According to DFT (PBEsol), Y4GaInP6 [Cm] has a unit cell volume of 610.8 Å³, a number of formula units Z of 2 and a volume per atom of 25.45 Å³.

According to optB88-vdW, LaPd2Al2 [P4/nmm] has a volume of the conventional unit cell (10 atoms) of 198.8 Å³.

According to PBE+D3, CdI2-type magnesium dibromide has a cell volume V of 80.67 Å³, a number of formula units Z of 1 and a volume per atom of 26.89 Å³.

According to DFT (PBE), beta-titanium has a cell volume V (2 atoms) of 34.34 Å³.

According to DFT (r2SCAN), Nb9Ta [P4/mmm] has a unit cell volume of 179.7 Å³ and a number of formula units Z of 1.

At the r2SCAN+SOC level, Zn3PdPt2Zr3 [P-62m] shows a unit-cell volume of 155.7 Å³, a number of atoms in the cell of 9 and a volume per atom of 17.30 Å³.

According to GFN1-xTB (tight binding), HfSi3CGe3 [R3m] has a conventional cell volume (hexagonal axes, 24 atoms) of 504.9 Å³.

According to hybrid DFT (HSE06), Ga2Ag2MgSr [P-3m1] has a unit cell volume of 134.3 Å³ and a number of atoms in the cell of 6.

According to DFT (r2SCAN), Rh5RbS8 [C2/m] has a unit cell volume (28 atoms) of 528.4 Å³.

At the DFT (PBEsol) level, NbTlF8 [Amm2] shows a unit cell volume of 274.8 Å³ and a number of atoms in the cell of 20.

According to r2SCAN+U, WZrO4 [I4_1/amd] has a unit cell volume of 253.9 Å³ and a number of formula units Z of 4.

At the DFT (r2SCAN) level, Ni12Fe3Ta [P4/mmm] shows a volume of the conventional unit cell (16 atoms) of 178.6 Å³.

According to DFT (r2SCAN), Ru2Ba2Si2C [C2/m] has a cell volume V (Z = 2) of 314.0 Å³.

According to DFT (r2SCAN), NaLaW2O8 [I-4] has a cell volume V of 332.6 Å³ and a number of formula units Z of 2.

At the DFT (r2SCAN) level, InLi4O2 [P-3m1] shows a cell volume of 451.5 Å³ and a number of atoms in the cell of 42.

At the DFT (r2SCAN) level, Ta7Ni [P4/mmm] shows a unit cell volume (Z = 1) of 136.5 Å³.

According to DFT (PBEsol), CuFeTi3 [Fmmm] has a unit cell volume of 583.4 Å³, a number of atoms in the cell of 40 and a volume per atom of 14.59 Å³.

According to r2SCAN+rVV10, CoCuP2S6 [P-31c] has a cell volume of 366.8 Å³ and a number of formula units Z of 2.

According to DFT (r2SCAN), Ag8Na3Rb [P3m1] has a volume of the unit cell of 264.6 Å³, a number of atoms in the cell of 12 and a volume per atom of 22.05 Å³.

According to PET-MAD-S 1.6+D3(BJ) (machine-learned potential), AlB2N3 [Imm2] has a cell volume of 86.04 Å³ and a number of formula units Z of 2.

According to r2SCAN+rVV10, AuSCl5 [P21/c] has a conventional cell volume (Z = 4) of 743.1 Å³.

At the MS-B86bl level, WTi [Cmmm] shows a unit cell volume of 63.69 Å³ and a number of atoms in the cell of 4.

At the DFT (r2SCAN) level, YTiGe [P4/nmm] shows a cell volume V of 126.0 Å³ and a number of formula units Z of 2.

At the DFT (PBE) level, YBiO2Te [I4mm] shows a unit cell volume of 201.2 Å³ and a number of atoms in the cell of 10.